DFT results

formula; space group; method; result
tetragonal EuOsRhSi2; I-4m2; r2SCAN; "minimum osmium–silicon bond distance d_min 2.38 Å; minimum rhodium–silicon bond distance d_min 2.38 Å; minimum europium–silicon bond distance d_min 3.23 Å"
triclinic C10H10Cl2N2Si; P-1; r2SCAN+rVV10; "minimum hydrogen–carbon bond distance d_min 1.08 Å; minimum nitrogen–carbon bond distance d_min 1.33 Å; minimum hydrogen–silicon bond distance d_min 1.49 Å; minimum silicon–chlorine bond distance d_min 2.26 Å"
Na2LiAgCl4; Imma; r2SCAN; "minimum lithium–chlorine bond distance d_min 2.66 Å; minimum sodium–chlorine bond distance d_min 2.74 Å; minimum silver–chlorine bond distance d_min 2.75 Å"
orthorhombic NiTe5V2; Cmcm; r2SCAN+rVV10; "minimum nickel–tellurium bond distance d_min 2.46 Å; minimum vanadium–tellurium bond distance d_min 2.67 Å"
monoclinic Ca5Po6Sr; C2/m; r2SCAN+rVV10; "minimum calcium–polonium bond distance d_min 3.21 Å; minimum strontium–polonium bond distance d_min 3.34 Å"
TaMnFeSn; F-43m; r2SCAN; "minimum iron–tin bond distance d_min 2.70 Å; minimum tantalum–manganese bond distance d_min 2.70 Å"
trigonal HfSe6Ti2; P-31m; r2SCAN+rVV10; "minimum titanium–selenium bond distance d_min 2.57 Å; minimum hafnium–selenium bond distance d_min 2.64 Å"
cubic AsFe3; Pm-3m; r2SCAN; "minimum iron–arsenic bond distance d_min 2.62 Å; shortest Fe–Fe bond length 2.62 Å"
Ruddlesden-Popper strontium orthotitanate; -; r2SCAN; "minimum titanium–oxygen bond distance d_min 1.94 Å; minimum strontium–oxygen bond distance d_min 2.48 Å"
triclinic B4F2H5NaO8; P-1; r2SCAN; "minimum hydrogen–oxygen bond distance d_min 0.98 Å; minimum boron–oxygen bond distance d_min 1.36 Å; minimum boron–fluorine bond distance d_min 1.41 Å; minimum sodium–fluorine bond distance d_min 2.25 Å"
triclinic AsCoF6Rb; P1; r2SCAN+U; "minimum arsenic–fluorine bond distance d_min 1.76 Å; minimum cobalt–fluorine bond distance d_min 1.88 Å; minimum rubidium–fluorine bond distance d_min 2.73 Å"
rhombohedral AlNpO3; R-3c; r2SCAN; "minimum aluminum–oxygen bond distance d_min 1.88 Å; minimum neptunium–oxygen bond distance d_min 2.51 Å"
Ba2Ru3O10; C2/m; r2SCAN; "minimum ruthenium–oxygen bond distance d_min 1.80 Å; minimum barium–oxygen bond distance d_min 2.67 Å"
monoclinic Ge6Ni4Y11; C2/m; r2SCAN; "shortest Ni–Ni bond length 2.34 Å; minimum nickel–germanium bond distance d_min 2.45 Å; minimum yttrium–nickel bond distance d_min 2.75 Å; minimum yttrium–germanium bond distance d_min 2.95 Å"
rhombohedral N2NaTa; R-3m; r2SCAN; "minimum tantalum–nitrogen bond distance d_min 2.10 Å; minimum sodium–nitrogen bond distance d_min 2.50 Å"
tetragonal NiRh6V; I4/mmm; r2SCAN; "minimum nickel–rhodium bond distance d_min 2.58 Å; minimum vanadium–rhodium bond distance d_min 2.58 Å; shortest Rh–Rh bond length 2.67 Å"